Within r2SCAN+U, Sr₄FeIrO₈ in Cmmm is found to have a cell volume per atom of 13.8 Å³/atom.
Within r2SCAN, In2Te in R-3m (at 8 GPa) is found to have a cell volume per atom of 26.1 Å³/atom.
Within r2SCAN+D3(BJ), InAlSe₃ in C2/m (at 6 GPa) is found to have a cell volume per atom of 23.1 Å³/atom.
Tl3TbEr2Te6 in C2/m was studied in r2SCAN+rVV10, where its cell volume per atom equals 33.7 Å³/atom.
BiIn₂ScTe₆ in Cm was studied in HSE06+D3(BJ), where its cell volume per atom equals 30.0 Å³/atom.
Ba₆MgNi₂W₃O₁₈ in I4/mmm was studied in r2SCAN, where its cell volume per atom equals 13.2 Å³/atom.
Within vdW-DF3-opt2, Te3Se4 in C2/m (at 4.5 GPa) (remark: doubtful: it relaxed to a cell whose proportions differ from the given one's by over 8%) is found to have a cell volume per atom of 25.3 Å³/atom.
Within r2SCAN, La2BiO5 in P21/c is found to have a cell volume per atom of 16.1 Å³/atom.